First-principles data

cubic PtFe2 (space group Fm-3m)
functional: r²SCAN
conventional cell volume (12 atoms): 200.1 Å³

monoclinic Au2SnO4 (space group Pc)
functional: r2SCAN+rVV10
conventional cell volume (Z = 8): 766.1 Å³

cubic LaYIn4 (space group F-43m)
functional: r²SCAN
unit cell volume: 630.2 Å³
number of atoms in the cell: 24
volume per atom: 26.26 Å³

orthorhombic CaSbNO2 (space group Ima2)
functional: HSE06
conventional cell volume (Z = 4): 246.3 Å³

Y3As2Se (space group C2/m)
functional: r²SCAN
unit cell volume: 293.1 Å³
number of formula units Z: 2
volume per atom: 24.42 Å³

trigonal InAl3B2N6 (space group P3m1)
functional: rev-vdW-DF2
cell volume V: 117.8 Å³
number of formula units Z: 1

trigonal Ba3Nb2VO9 (space group P-3m1)
functional: r²SCAN
unit cell volume (Z = 2): 406.5 Å³

tetragonal CrIr4Rh2Pd (space group P-4m2)
functional: PBEsol
unit cell volume: 109.0 Å³
number of formula units Z: 1

monoclinic Sr2As5P (space group Cm)
functional: PBEsol
unit cell volume: 381.6 Å³
number of formula units Z: 2

tetragonal YCo4B4 (space group P4_2/nmc)
functional: PBE
volume of the conventional unit cell (Z = 2): 174.8 Å³

rhombohedral K4PtPd (space group R-3m)
functional: PET-OMat-S (machine-learned potential)
unit cell volume (hexagonal axes, 18 atoms): 701.5 Å³
volume per atom: 38.97 Å³

cubic MgZrCo4 (space group F-43m)
functional: PBEsol
unit-cell volume (24 atoms): 307.4 Å³
volume per atom: 12.81 Å³

orthorhombic InScAl2Sb4 (space group Pmm2)
functional: PBEsol
cell volume: 255.9 Å³
number of formula units Z: 1
volume per atom: 31.99 Å³

Cs7NbBi2Sb2 (space group Pmn21)
functional: r2SCAN+rVV10
volume of the unit cell (24 atoms): 1136 Å³

orthorhombic NbTi3O8 (space group Cmmm)
functional: PBEsol
conventional cell volume: 257.0 Å³
number of formula units Z: 2

LaMgAlS4 (space group Imma)
functional: r²SCAN
volume of the unit cell: 647.9 Å³
number of atoms in the cell: 28

monoclinic NaBa2Cu3S5 (space group C2/m)
functional: AM05
conventional cell volume: 910.8 Å³
number of atoms in the cell: 44
volume per atom: 20.70 Å³

monoclinic MoRh2Cu (space group P2_1/m)
functional: r²SCAN
conventional cell volume: 1086 Å³
number of formula units Z: 20

orthorhombic TaIrCo2 (space group Amm2)
functional: MACE-MPA-0 (machine-learned potential)
conventional cell volume: 212.5 Å³
number of atoms in the cell: 16

rock-salt HfC (space group Fm-3m)
functional: r²SCAN
unit-cell volume (Z = 4): 99.92 Å³

Rh2PtCu (space group R3m)
functional: r²SCAN
unit cell volume (hexagonal axes): 164.4 Å³
number of atoms in the cell: 12

MnPtSe3 (space group R-3)
functional: r2SCAN+rVV10
cell volume (hexagonal axes): 626.7 Å³
number of atoms in the cell: 30
volume per atom: 20.89 Å³

orthorhombic SnCSi2O8 (space group Cmmm)
functional: r²SCAN
unit-cell volume: 211.3 Å³
number of atoms in the cell: 24

orthorhombic PbCuO2 (space group Imma)
functional: r²SCAN
unit cell volume (16 atoms): 226.9 Å³
volume per atom: 14.18 Å³